Ge-site Al in BaGeOF4 in Pbcm was studied in HSE06 (remark: further charges may be stable), where its transition level above valence band (0/-1) equals 1.21 eV and its transition level below conduction band (0/-1) equals 5.07 eV.

Within DD-RSH-CAM, Ge on P's site in Li3P7 in P212121 (site 4a at 0.03 0.94 0.57) (remark: further charges may be stable) is found to have a transition level above valence band (0/-1) of 0.62 eV and a transition level below conduction band (0/-1) of 2.26 eV.

A missing Ba atom in BaGa2Ge2O8 in P21/c was studied in DD-RSH-CAM, where its transition level above valence band (-1/-2) equals 3.53 eV and its transition level below conduction band (-1/-2) equals 4.28 eV.

Within HSE06, a Sb-on-Al antisite defect in SrAl2Sb2O7 in R32 (remark: further charges may be stable) is found to have a transition level above valence band (+2/+1) of 1.21 eV, a transition level below conduction band (+2/+1) of 3.17 eV, a transition level above valence band (+1/0) of 1.52 eV and a transition level below conduction band (+1/0) of 2.85 eV.

A Cd-on-Rb antisite defect in rubidium cadmium chloride in Pnma was studied in r2SCAN+rVV10 with HSE06 band edges, where its transition level above valence band (+1/0) equals 3.66 eV, its transition level below conduction band (+1/0) equals 1.46 eV, its transition level above valence band (0/-1) equals 4.00 eV and its transition level below conduction band (0/-1) equals 1.12 eV.

Within r2SCAN+rVV10 with HSE06 band edges, Sm on Cs's site in CsSmSiS4 in P212121 (remark: further charges may be stable; 4f levels left out) is found to have a transition level above valence band (+2/+1) of 2.42 eV, a transition level below conduction band (+2/+1) of 1.40 eV, a transition level above valence band (+1/0) of 2.84 eV and a transition level below conduction band (+1/0) of 0.98 eV.

Interstitial H in AgMg2GaTe4 in I-42m was studied in r2SCAN+rVV10 with HSE06 band edges, where its transition level above valence band (+1/-1) equals 1.07 eV and its transition level below conduction band (+1/-1) equals 1.11 eV.

Within r2SCAN+rVV10 with HSE06 band edges, interstitial W in 3R-tungsten disulphide in R3m (remark: further charges may be stable) is found to have a transition level above valence band (+2/+1) of 0.34 eV, a transition level below conduction band (+2/+1) of 1.27 eV, a transition level above valence band (+1/0) of 0.89 eV and a transition level below conduction band (+1/0) of 0.72 eV.

Within r2SCAN, a vacancy–Mg defect pair (v_Ga–Mg_Ga) in gallium(III) nitride (remark: Mg_Ga–v_Ga(+2) can rearrange into a lower defect; the host may rearrange around Mg_Ga–v_Ga(+2); the host may rearrange around Mg_Ga–v_Ga(+1); Mg_Ga–v_Ga can rearrange into a lower defect) is found to have a transition level above valence band (+2/+1) of -0.07 eV.

Within DD-RSH-CAM, a missing O atom in paracelsian-type SrGa2Si2O8 (4e site (0.01, 0.07, 0.31)) (remark: further charges may be stable) is found to have a transition level above valence band (+2/0) of 4.63 eV and a transition level below conduction band (+2/0) of 3.97 eV.

A missing Sn atom in Zn20Sn20O60 glass (avg. over sites) was studied in r2SCAN (remark: the same calculation in HSE06 failed its lab check; a learned potential made the glass), where its transition level above valence band (-2/-3) equals 0.93 eV, its transition level above valence band (-3/-4) equals 0.82 eV and its transition level above valence band (-2/-4) equals 0.87 eV.

Within r2SCAN with HSE06 band edges, Ag at an interstitial site in t-zirconium dioxide (remark: further charges may be stable) is found to have a transition level above valence band (+3/+2) of 1.51 eV, a transition level below conduction band (+3/+2) of 4.20 eV, a transition level above valence band (+2/+1) of 1.52 eV, a transition level below conduction band (+2/+1) of 4.19 eV, a transition level above valence band (+1/-1) of 5.06 eV and a transition level below conduction band (+1/-1) of 0.65 eV.

Interstitial H in Rb2NaAl6F21 in C2 was studied in HSE06 (remark: further charges may be stable; By its imaginary polar vibration the perfect crystal would distort at 0 K, and these numbers are for the undistorted form), where its transition level above valence band (+1/-1) equals 6.94 eV and its transition level below conduction band (+1/-1) equals 2.63 eV.

Interstitial H in BaAu2P4 in Fddd was studied in HSE06, where its transition level above valence band (+1/0) equals 0.67 eV and its transition level below conduction band (+1/0) equals 0.01 eV.

Within r2SCAN with HSE06 band edges, a missing O atom in Sr-hardystonite (strontium zinc silicate) (4e site (0.36, 0.86, 0.74)) (remark: further charges may be stable) is found to have a transition level above valence band (+2/+1) of 2.74 eV, a transition level below conduction band (+2/+1) of 3.07 eV, a transition level above valence band (+1/0) of 2.77 eV and a transition level below conduction band (+1/0) of 3.04 eV.

Within HSE06, Te-site As in In2TeSe4 in I4/m is found to have a transition level above valence band (+1/0) of 0.67 eV, a transition level below conduction band (+1/0) of 1.38 eV, a transition level above valence band (0/-1) of 1.55 eV and a transition level below conduction band (0/-1) of 0.50 eV.